Formula  Space group  System  Functional  Remark  Result
Li4AgH3  R-3m  wavelength: 633, thickness: 10  DFT-r2SCAN  -  minimum plasma frequency over polarization directions 1.12 eV; middle principal plasma frequency normalised by the highest 1; width of the transparency window above the lowest plasmon 0.52 eV; reflectance (633 nm) 60 %; Q_LSP (−ε′/ε″) at 633 nm 0.56; L* value 77
HfPd2In  Fm-3m  -  DFT-PBEsol  without LO-TO splitting  highest phonon wavenumber at q = 0 (without LO–TO splitting) 157 cm^-1
hexagonal LuCoSi₂  P6₃/mmc  -  DFT-r2SCAN  -  density ρ 8.03 g cm⁻³; cohesive energy 5.33 eV per atom; total DOS at the Fermi energy 0.135 per eV per atom
Mn3O5(OH)  Cm  -  r²SCAN+U+rVV10  -  largest site-resolved magnetic moment 3.25 μB; J_s 0.51 T; energy of the lowest non-ferromagnetic order relative to the ferromagnetic state -9 meV per magnetic atom
TlBO3  R-3c  start: HSE06  G0W0@HSE06 with spin-orbit coupling  -  computed bandgap 3.0 eV
hexagonal RbMgF3  P63/mmc  neutral Rb vacancy (site 1 of 2), 30-atom cell  DFT-PBEsol  -  mean outward displacement of first-shell atoms from the defect site 0.030 Å; largest atomic shift in the host crystal 0.068 Å
hexagonal CsTaTe₃  P6₃/mmc  compare: unasked  DFT-PBE  -  V_atom (PBE) 38.13 Å^3/atom; energy of formation calculated with the PBE functional -0.607 eV per atom
CsPSe4  C2/m  -  r²SCAN+rVV10  -  gravimetric O₂ uptake in the first step 3.3 %